monoclinic thallium cerium palladium selenide (TlCePdSe3) (space group P2_1/m) by r²SCAN+rVV10 → electrons per atom (filled shells, Tl 6s) 1.9, band centre from the Fermi level (filled shells, Tl 6s) -4.66 eV, electrons per atom (filled shells, Tl 6p) 1.0, electrons per atom (filled shells, Ce 5d) 2.2, electrons per atom (filled shells, Ce 4f) 1.0, band centre from the Fermi level (filled shells, Ce 4f) -1.10 eV
hexagonal zirconium hafnium boride (ZrHf2B6) (space group P6/mmm) by GGA-PBEsol → bulk modulus 261 GPa
cubic lutetium indium oxide (Lu6In2O) (space group Fm-3m) by DFT-LDA → formation energy -0.96 eV per atom
Ta6O13(TeO3)2 (space group P63/m), Cl on O's site, site 12i at 0.06 0.63 0.56 by HSE → transition level above valence band (+1/-1) 3.19 eV, transition level below conduction band (+1/-1) 1.15 eV
tetragonal yttrium platinum boride (YPt3B) (space group P4mm) by r²SCAN → resistivity times mean free path along worst axis 26.0 ×10⁻¹⁶ Ω m²
tetragonal EuZnAsF (space group P4/nmm) by r²SCAN → mean Bader basin volume (Eu) 18.8 Å³, mean Bader basin volume (Zn) 14.1 Å³, mean Bader basin volume (As) 28.2 Å³, mean Bader basin volume (F) 13.2 Å³
orthorhombic BaSrCu3CmO7 (space group Pmm2) by HSE → calculated band gap 0.00 eV
tetragonal calcium hafnium zirconium oxide (Ca2HfZrO6) (space group P4_2/n) by r²SCAN → strain at the best match to Ge(001) that keeps its symmetry 0.3 %, smallest cell that fits Ge(001) within 2% 64 Å², strain at the best simple match to Ge(001) that keeps its symmetry 0.3 %, strain at the best simple match to Ge(001) 0.3 %
orthorhombic copper zinc silicon sulfide (space group Pmn2_1), evaluated at temperature T = 300 K by r²SCAN → median free path (heat carriers) 200 nm, median speed (heat carriers) 2.7 km/s, median lifetime (heat carriers) 61 ps
orthorhombic Ca-Ag-Au compound Ca3AgAu3 (space group Imm2) by r²SCAN → elastic constant (C11) 58.9 GPa, elastic constant (C12) 45.5 GPa, elastic constant (C13) 31.1 GPa, elastic constant (C22) 87.7 GPa, elastic constant (C23) 56.2 GPa, elastic constant (C33) 98.6 GPa
amorphous Nb28.57O71.43, Cu_i, averaged over sites by HSE (remark: this method failed its lab check; a learned potential made the glass) → transition level above valence band (+3/+2) 0.92 eV, transition level below conduction band (+3/+2) 3.39 eV, transition level above valence band (+2/+1) 2.61 eV, transition level below conduction band (+2/+1) 1.70 eV
monoclinic strontium cobalt tungsten oxide (Sr3Co2WO9) (space group C2/m) by r²SCAN+U shifted to the HSE06 gap → calculated onset above band gap 0.34 eV, onset of direct absorption at 10 per μm 2.98 eV, direct absorption at 589 nm 0.00 per μm, efficiency of an ideal solar cell 0.5 μm thick by direct absorption 8.8 %